DFT (r2SCAN) run on BiRh3O6 [Cmmm], T/K = 300 (remark: metallic, and in good metals electrons carry most of the heat; the lattice part leaves out scattering by electrons, so may be too high) finished: lattice thermal conductivity within one 100 nm grain (a) = 8.2 W/(m K), lattice thermal conductivity within one 100 nm grain (b) = 8.2 W/(m K), lattice thermal conductivity within one 100 nm grain (c) = 11 W/(m K)
r2SCAN+rVV10 run on AgBiP2S6 [P-1], T/K = 300 finished: lattice thermal conductivity within one 100 nm grain (a) = 0.67 W/(m K), lattice thermal conductivity within one 100 nm grain (b) = 0.50 W/(m K), lattice thermal conductivity within one 100 nm grain (c) = 0.64 W/(m K)